Calculated properties

When InRhO3 perovskite is calculated with r²SCAN+rVV10, the magnetic moment is 0.00 μB per atom.
When BaY2PdO5 [P4/mbm] is calculated with r²SCAN, the magnetic moment is 0.00 μB per atom.
When Mn3V3O8 [C2/m] is calculated with r²SCAN, the magnetic moment is 0.29 μB per atom.
We ran r²SCAN on Cs2Ge2O3 [I213] and found that its magnetic moment is 0.00 μB per atom.